Simulation summary

Within AM05, monoclinic KO3Zr (space group C2/m, No. 12) (remark: doubtful: it includes the strain energy of another functional's geometry) is found to have a heat of formation of -2.47 eV/atom.
Ag2Mg2TeO6 (space group C2/m) (at 300 K) was studied in r2SCAN, where its cubic-to-harmonic force ratio in percent at classical thermal displacements equals 15, its percent of heat-carrying phonon scattering due to four-phonon processes equals 15 and its percentage of lattice thermal conductivity from wave-like tunnelling equals 2.
tetragonal Mg3Pd2Zn (space group P4/mmm, No. 123) was studied in r2SCAN, where its free-carrier plasma energy without interband screening equals 7.00 eV, its smallest principal Drude plasma energy ħω_p equals 6.64 eV, its lowest plasmon energy equals 8.48 eV, its −Re(ε)/Im(ε) at a wavelength of 633 nm equals 1.1, its solar energy absorption of an opaque layer equals 21 % and its light transmittance τv of a 10 nm layer equals 26 %.
YbTe (space group Fm-3m) was studied in HSE06 with spin-orbit coupling where it matters, averaged at 300 K, where its average hole effective mass (HSE06) equals 1.20 m_0.
Ca6NbO8 (space group Fm-3m) was studied in r2SCAN, where its average on-site force constant of Ca equals 144 N/m, its average on-site force constant of Nb equals 371 N/m and its average on-site force constant of O equals 134 N/m.
A random solid solution of Hf(S0.111Se0.889)2 (space group P-3m1, No. 164) was studied in HSE06, where its calculated energy band gap equals 1.22 eV.
Li substituting for Cd in orthorhombic CdCsErTe3 (space group Cmcm, No. 63) (growth conditions giving the lowest defect formation energy) was studied in r2SCAN+rVV10 with HSE06 band edges, where its E_form (EF at midgap) equals -0.37 eV.
Rb2NiO2 (space group I4/mmm) was studied in BEEF-vdW, where its maximum atom-resolved spin moment equals 1.205 μ_B.